Within DFT-PBEsol, orthorhombic Ga2SSe2 [Imm2] is found to have an enthalpy of formation of -0.60 eV atom⁻¹. Within r²SCAN+rVV10, CaLa2Sb2Te3 [P4/nmm] is found to have a density of 6.27 g/cm³, an energy relative to the most stable decomposition products of 15 meV per atom, a cohesive energy (E_coh) of 4.56 eV atom⁻¹ and a N(E_F) of 0.15 per eV per atom. Within DFT-r2SCAN, Li2ErYSe4 [P2/m] (remark: 4f levels left out) is found to have an E above hull of 0.0 meV per atom and a density of 5.31 g/cm³. Within DFT-HSE06, a triclinic C24H32CuN4O6(011) slab [P-1] (terminated by 2 H (out of C2H3) over O, H (out of 3 H), 2 H (out of 3 H), 2 H, C, N, C2H (out of C2H3) and 2 C, from the bulk band edges) is found to have a surface ionisation energy of 5.58 eV. Within DFT-r2SCAN, HfTiSi2O8 [I-4m2] is found to have an incompressibility of 237 GPa. SeS2 [C2] was studied in r²SCAN+rVV10 shifted to the HSE06 gap, where its calculated absorption edge offset above E_g equals 0.12 eV, its photon energy hν at the 10 per micron onset of direct absorption equals 2.67 eV, its coefficient of direct absorption for 589 nm light equals 0.00 per μm and its maximum theoretical PV efficiency for a 0.5-micrometer-thick absorber (direct absorption only) equals 14.9 %. Within DFT-r2SCAN, amorphous Al8Cu46Zr46 (remark: a learned potential made the glass) is found to have a phonon heat capacity C_v(100 K) in the harmonic approximation of 0.227 J/(g K), a phonon heat capacity C_v(150 K) in the harmonic approximation of 0.279 J/(g K), a phonon heat capacity C_v(200 K) in the harmonic approximation of 0.303 J/(g K), a phonon heat capacity C_v(250 K) in the harmonic approximation of 0.315 J/(g K), a phonon heat capacity C_v(300 K) in the harmonic approximation of 0.322 J/(g K) and a phonon heat capacity C_v(400 K) in the harmonic approximation of 0.330 J/(g K). triclinic C12H11F3N6 [P-1] was studied in DFT-HSE06, where its calculated direct band gap equals 4.75 eV and its calculated band gap with SOC equals 4.75 eV. cubic MnFePtAl [F-43m] was studied in DFT-r2SCAN, where its Mn-3d N(E_F) per eV per Mn atom equals 0.30, its Fe-3d N(E_F) per eV per Fe atom equals 0.61, its Pt-5d N(E_F) per eV per Pt atom equals 0.15 and its Al-3p N(E_F) per eV per Al atom equals 0.23. Within r²SCAN with HSE06 band edges, the Cu_Y defect in 3R-YCuO2 (remark: further charges may be stable) is found to have an emission FWHM at room temperature for electron capture in charge state -1 of 0.54 eV. monoclinic CsCeGeSe4 [P21] was studied in r²SCAN+rVV10 shifted to the HSE06 gap, where its calculated absorption edge offset above E_g equals 0.16 eV, its photon energy hν at the 10 per micron onset of direct absorption equals 4.15 eV, its coefficient of direct absorption for 589 nm light equals 0.00 per μm and its maximum theoretical PV efficiency for a 0.5-micrometer-thick absorber (direct absorption only) equals 5.4 %. tetragonal BaPdSnSi2 [I4mm] (constrained to the BaPdGeSi2 lattice) was studied in WC, where its density of states within about 0.2 eV of the Fermi energy equals 0.324 states/eV per atom. 2H-BaCoO3 [P63/mmc] was studied in PBEsol+U, where its position of the strongest infrared absorption band equals 466 cm^-1, its integrated IR intensity (strongest peak) equals 1075 km/mol, its total infrared absorption intensity equals 3031 km/mol and its highest polar longitudinal optical phonon frequency equals 670 cm^-1. a hexagonal Laves phase MgIr2(20-21) slab was studied in DFT-r2SCAN, where its surface energy σ equals 2.07 J/m². monoclinic CaZn3F8 [Cm] was studied in DFT-r2SCAN, where its electron effective mass along a direction 13° from [100] equals 0.55 mₑ and its electron effective mass perpendicular to that direction equals 0.52 mₑ. triclinic C8H6N6O5 [P-1] was studied in r²SCAN+rVV10, where its C24 equals -3.2 GPa, its C25 equals -1.7 GPa, its C26 equals 3.1 GPa, its C34 equals 2.1 GPa, its C35 equals 1.7 GPa and its C36 equals 2.1 GPa. Within DFT-r2SCAN, a tetragonal Sr2Pt4Si3(100) slab [I-4m2] (d_slab = 6.2 Å) is found to have a WF of 3.82 eV. monoclinic Rb2Te5 [C2/m] was studied in r²SCAN+SOC (remark: The undoped crystal's own electrons and holes change the coefficient by 10 μV/K or more up to 10¹⁸ per cm³ at 600 K and up to 10¹⁹ at 900 K, and the second set's often at heavier doping and lower temperature too. Those values, of which some even have their sign reversed, hang on the gap, and on giving electrons and holes the same relaxation time. r2SCAN usually makes a gap too narrow. HSE06 gives these bands a gap of 0.76 eV), where its S_undoped(300 K) with DOS scattering equals 304 μV/K, its S_undoped(600 K) with DOS scattering equals 188 μV/K and its S_undoped(900 K) with DOS scattering equals 75 μV/K. Within DFT-r2SCAN, a monoclinic Gd2SiO5(100) slab [P21/c] (terminated by O over Gd, O and SiO, from the bulk band edges) is found to have a surface ionisation energy of 6.09 eV. AgSeO3 [C2/m] was studied in r²SCAN+rVV10 (remark: elastically unstable), where its density equals 5.02 g/cm³. orthorhombic Al2Si34C35O [Pmm2] was studied in DFT-r2SCAN, where its magnetic moment equals 0.00 μ_B/atom. rhombohedral KScSe2 [R-3m] was studied in mBEEF, where its calculated VBM–CBM gap equals 2.03 eV. Within r²SCAN+SOC, hexagonal KCr3Se3 [P63/m] is found to have a local orbital moment on Se for spin quantisation along the a axis of -0.001 μ_B. Within DFT-r2SCAN, monoclinic Li3Ba2TaN4 [C2/c] is found to have an E above hull of 0.0 meV per atom, a cohesive energy (E_coh) of 4.62 eV atom⁻¹, a density of 5.73 g/cm³ and a formation enthalpy with spin-orbit coupling of -1.033 eV atom⁻¹. Rb3Au7 [Cmmm] was studied in DFT-r2SCAN, where its DOS at the Fermi level (SOC included) equals 0.21 per eV per atom. monoclinic Mg3CuS3Se [Cm] (constrained to the Mg3CdS3Se lattice) was studied in DFT-r2SCAN, where its density of states within about 0.2 eV of the Fermi energy equals 0.611 states/eV per atom. tetragonal Cu2HgSiSe4 [I-42m] was studied in DFT-r2SCAN, where its V/N equals 22.5 Å3/atom. Within r²SCAN+SOC, Bi3AsS6 [Cmc21] (remark: The undoped crystal's own electrons and holes change the coefficient by 10 μV/K or more up to 10¹⁸ per cm³ at 900 K, and the second set's often at heavier doping and lower temperature too. Those values hang on the gap, and on giving electrons and holes the same relaxation time. r2SCAN usually makes a gap too narrow. HSE06 gives these bands a gap of 1.38 eV) is found to have an intrinsic conductivity normalised by the relaxation time τ at 600 K of 0.00040 ×10¹⁸ per Ω m s and an intrinsic conductivity normalised by the relaxation time τ at 900 K of 0.019 ×10¹⁸ per Ω m s. double perovskite Sr2AlTaO6 [Fm-3m] was studied in r²SCAN0, of the electrons alone, at long wavelengths, where its birefringence equals 0.000 and its n equals 1.921. trigonal RbLiNbBr6 [P-31c] was studied in DFT-HSE06, where its calculated VBM–CBM gap equals 1.57 eV. rhombohedral MgZrN2 [R-3m] was studied in PET-OMAD-S (machine-learned potential), where its Debye temperature Θ_D from the average sound velocity equals 725.1 K. PdPt [Pmmn] was studied in DFT-r2SCAN, where its saturation magnetic polarisation J_s equals 0.33 T and its DOS spin polarization at E_F equals -37 %.